Simulation summary

[hybrid DFT (HSE06)] C20H14CuO10 (P-1): max abs(m) in Cu atomic spheres = 0.79 μB
[hybrid DFT (HSE06)] triplite lithium copper fluorosulfate: max abs(m) in Cu atomic spheres = 0.80 μB
[hybrid DFT (HSE06)] Mn3Fe2SnP6O24 (P1): max abs(m) in Fe atomic spheres = 3.50 μB, max abs(m) in Mn atomic spheres = 3.29 μB